Task: estimate the r2SCAN+rVV10 with HSE06 band edges result for a film of TiC(100) [Fm$\bar{3}$m] on AgGaS$_2$(110) [I$\bar{4}$2d] (remark: this method failed a lab check: a barrier's change between two metals on one substrate).
Answer: n-type barrier height 1.44 eV and p-type barrier height 0.83 eV

Task: estimate the r2SCAN+rVV10 with HSE06 band edges result for a film of ScB$_2$(11$\bar{2}$0) [P6/mmm] on MgS(100) [Fm$\bar{3}$m] (remark: this method failed a lab check: a barrier's change between two metals on one substrate).
Answer: n-type barrier height 1.78 eV and p-type barrier height 2.06 eV

Q: What does r2SCAN+rVV10 with HSE06 band edges give for In(101) on polar orthorhombic hafnia-type ZrO$_2$(210)?
A: The n-type barrier height is 1.49 eV.

Task: estimate the r2SCAN with hybrid band edges result for the a-Y$_{0.5}$Zr$_{0.5}$O$_{1.27}$N$_{0.32}$/4H-SiC interface (remark: a learned potential made the glass; this method failed a lab check: barrier for electrons).
Answer: CBO (Y$_{0.5}$Zr$_{0.5}$O$_{1.27}$N$_{0.32}$ relative to 4H-SiC) -0.054 eV

Task: estimate the r2SCAN+rVV10 with HSE06 band edges result for a film of TiN(100) [Fm$\bar{3}$m] on ScNiSb(110) [F$\bar{4}$3m], fit 2 (remark: this method failed a lab check: a barrier's change between two metals on one substrate).
Answer: n-type barrier height 0.396 eV and p-type barrier height -0.0361 eV

Q: What does r2SCAN+rVV10 with HSE06 band edges give for P6/mmm SrAg5(0001) on P63/mmc WSe2(0001) (remark: this method failed a lab check: a barrier's change between two metals on one substrate)?
A: The n-type barrier height is 0.36 eV and the p-type barrier height is 1.05 eV.

Task: estimate the r2SCAN+rVV10 with HSE06 band edges result for a film of HfIr$_3$(110) [Pm$\bar{3}$m] on ScAl$_3$N$_4$(010) [Cm] [wurtzite (11-20)] (remark: this method failed a lab check: a barrier's change between two metals on one substrate).
Answer: n-type barrier height 2.52 eV and p-type barrier height 2.52 eV

Q: What does r2SCAN+rVV10 with HSE06 band edges give for P21/c Co2Al9(001) on P42/mnm GeO2(100) (remark: this method failed a lab check: a barrier's change between two metals on one substrate)?
A: The n-type barrier height is -0.0469 eV and the p-type barrier height is 3.80 eV.

Task: estimate the r2SCAN with hybrid band edges result for the a-Ho$_{0.7}$Si$_{0.3}$O$_{1.41}$N$_{0.16}$/Ge interface (remark: a learned potential made the glass; this method failed its lab check; 4f levels left out).
Answer: CBO (Ho$_{0.7}$Si$_{0.3}$O$_{1.41}$N$_{0.16}$ relative to Ge) 2.569 eV and VBO (Ge relative to Ho$_{0.7}$Si$_{0.3}$O$_{1.41}$N$_{0.16}$) 2.404 eV

Task: estimate the r2SCAN with hybrid band edges result for the a-Al$_{0.9}$Mg$_{0.1}$O$_{1.45}$/GaN interface (remark: a learned potential made the glass; this method failed a lab check: barrier for electrons).
Answer: CBO (Al$_{0.9}$Mg$_{0.1}$O$_{1.45}$ relative to GaN) 2.35 eV

Q: What does r2SCAN+rVV10 with HSE06 band edges give for Fm-3m HoAs(100) on Pm-3m ScF3(110), fit 3 (remark: this method failed a lab check: a barrier's change between two metals on one substrate; 4f levels left out)?
A: The n-type barrier height is 0.834 eV and the p-type barrier height is 7.96 eV.

Q: What does r2SCAN with HSE06 band edges give for ZrPt$_3$ in contact with AlN(000$\bar{1}$) (remark: this method failed its lab check)?
A: The n-type barrier height is 2.34 eV and the p-type barrier height is 3.27 eV.